- Y2TiRh4P3 in P-4m2, No. 115: r2SCAN G-modulus 58.6 GPa, Young's modulus E 158 GPa, Poisson ratio 0.35, volumetric mass density 7.46 g/cm3, modulus of hydrostatic compression 171 GPa, AU 0.63
- Hf4Fe4Ge7 in I4/mmm, No. 139: r2SCAN G-modulus 90 GPa, Young's modulus E 223 GPa
- MoNiB2 in Pnma, No. 62: r2SCAN G-modulus 161 GPa, Young's modulus E 411 GPa
- Na6WP4 in P63mc, No. 186: r2SCAN G-modulus 16.8 GPa, Young's modulus E 42.9 GPa, Poisson ratio 0.28, volumetric mass density 2.88 g/cm3, modulus of hydrostatic compression 31.9 GPa, AU 0.01
- Eu2CoRu3Ge4 in P-4m2, No. 115: r2SCAN G-modulus 61 GPa, Young's modulus E 152 GPa
- BaSr6Mg2 in C2/m, No. 12: r2SCAN G-modulus 8.1 GPa, Young's modulus E 20.1 GPa, Poisson ratio 0.25, volumetric mass density 2.66 g/cm3, modulus of hydrostatic compression 13.2 GPa, AU 0.83
- La2SnO5 in Pnma: r2SCAN G-modulus 59 GPa, Young's modulus E 156 GPa
- Rb4In2S5 in P-1: r2SCAN+rVV10 G-modulus 9.3 GPa, Young's modulus E 24.5 GPa, Poisson ratio 0.31, volumetric mass density 3.55 g/cm3, modulus of hydrostatic compression 21.1 GPa, AU 0.81
- Nb4VNi4P4 in I4/m, No. 87: r2SCAN G-modulus 120 GPa, Young's modulus E 306 GPa
- Cd2GeSiP4 in I-4: r2SCAN G-modulus 41 GPa, Young's modulus E 104 GPa
- C10H8B2N4F4 in C2/m: r2SCAN+rVV10 G-modulus 6.7 GPa, Young's modulus E 17.7 GPa, Poisson ratio 0.31, volumetric mass density 1.78 g/cm3, modulus of hydrostatic compression 14.4 GPa, AU 10
- ThZr2Te in P42/n, No. 86: r2SCAN G-modulus 34 GPa, Young's modulus E 90 GPa
- Li2V3O5 in P42/m, No. 84: r2SCAN+U G-modulus 102 GPa, Young's modulus E 254 GPa
- Au10In3 in P63/m: r2SCAN G-modulus 18.2 GPa, Young's modulus E 52.3 GPa, Poisson ratio 0.43, volumetric mass density 16.2 g/cm3, modulus of hydrostatic compression 132 GPa, AU 0.03
- Pu2Pt3 in Cmce: r2SCAN G-modulus 38 GPa, Young's modulus E 103 GPa
- BaLaNb2O6 in P4/mmm: PBEsol G-modulus 57 GPa, Young's modulus E 157 GPa
- YTiNbO6 in P21/c, No. 14: r2SCAN G-modulus 79.2 GPa, Young's modulus E 205 GPa, Poisson ratio 0.29, volumetric mass density 5.12 g/cm3, modulus of hydrostatic compression 160 GPa, AU 0.23
- La4CO3 in Cmmm, No. 65: r2SCAN G-modulus 64.5 GPa, Young's modulus E 165 GPa, Poisson ratio 0.28, volumetric mass density 7.07 g/cm3, modulus of hydrostatic compression 123 GPa, AU 0.19
- CoReO4 in Cmmm, No. 65: r2SCAN+U G-modulus 85.0 GPa, Young's modulus E 221 GPa, Poisson ratio 0.30, volumetric mass density 7.93 g/cm3, modulus of hydrostatic compression 175 GPa, AU 1.4
- PtSbTe in P213: r2SCAN G-modulus 44 GPa, Young's modulus E 114 GPa
- CoGaAlO4 in P4122, No. 91: r2SCAN+U G-modulus 90.2 GPa, Young's modulus E 236 GPa, Poisson ratio 0.31, volumetric mass density 5.23 g/cm3, modulus of hydrostatic compression 204 GPa, AU 0.82
- La3YS6 in R-3, No. 148: r2SCAN+rVV10 G-modulus 18.7 GPa, Young's modulus E 51.1 GPa, Poisson ratio 0.37, volumetric mass density 4.03 g/cm3, modulus of hydrostatic compression 63.2 GPa, AU 0.57
- Ba4Ag3Te in Pm: r2SCAN G-modulus 10.2 GPa, Young's modulus E 26.8 GPa, Poisson ratio 0.31, volumetric mass density 5.52 g/cm3, modulus of hydrostatic compression 23.4 GPa, AU 0.78
- ZnBe3Te4 in P-43m, No. 215: r2SCAN+rVV10 G-modulus 37 GPa, Young's modulus E 91 GPa